AsSb3Te3 (R-3m); DFT-r2SCAN; cell volume (hexagonal axes) 1333 Å³; number of atoms in the cell 42
In2B2AsP3 (P3m1); DFT-PBEsol; cell volume 137.5 Å³; number of formula units Z 1; volume per atom 17.19 Å³
C6H6N6S (P21/c); r2SCAN+rVV10; cell volume (76 atoms) 782.8 Å³
Ag3O2Zn (P-3m1); DFT-r2SCAN; cell volume (6 atoms) 78.72 Å³; volume per atom 13.12 Å³
CdSe2Zn (I-42d); MACE-MPA-0+D3(BJ) (machine-learned potential); cell volume 410.1 Å³; number of formula units Z 4; volume per atom 25.63 Å³
As2Cs2Ni (Cmcm); DFT-r2SCAN; cell volume (Z = 4) 647.2 Å³
alpha-CoNaO2; DFT-PBEsol; cell volume (hexagonal axes, Z = 3) 111.3 Å³
S3SeSn2Zn2 (P3m1); DFT-r2SCAN; cell volume 217.7 Å³; number of formula units Z 1; volume per atom 27.21 Å³
CaMn2NbO6 (P1); DFT-r2SCAN; cell volume 118.4 Å³; number of atoms in the cell 10
Cu2GeTe3 (Imm2); SG4; cell volume 312.7 Å³; number of atoms in the cell 12
PtSc2Si3 (Fmmm); DFT-r2SCAN; cell volume (Z = 8) 833.3 Å³
AgInTi2 (P4mm); DFT (LDA); cell volume 68.14 Å³; number of atoms in the cell 4; volume per atom 17.04 Å³